compound	symmetry	case	theory	result
AuCuLaGe2	No. 119	-	vdW-DF3-opt2	density of states N(E) averaged over approximately E_F ± 0.4 eV 0.268 states/eV per atom
TiRuNiAl	F-43m	Cu substituting for Ni, 1 in 8	HSE06 hybrid DFT	density of states N(E) averaged over approximately E_F ± 0.4 eV 0.478 states/eV per atom
SrRu2GeP	I4mm	-	GAM	density of states N(E) averaged over approximately E_F ± 0.4 eV 0.472 states/eV per atom
Ag2P	No. 225	-	r2SCAN meta-GGA	density of states N(E) averaged over approximately E_F ± 0.4 eV 0.428 states/eV per atom; max. Γ phonon freq. (computed cell) 247.5 cm⁻¹
BiPt9Hf2	No. 123	neutral missing Pt atom (site 3 of 4), supercell size: 24 atoms	HSE06 hybrid DFT	density of states N(E) averaged over approximately E_F ± 0.4 eV 0.281 states/eV per atom
TiNb2Al9	Fmmm	at 5 GPa	DFT (PBEsol)	density of states N(E) averaged over approximately E_F ± 0.4 eV 0.277 states/eV per atom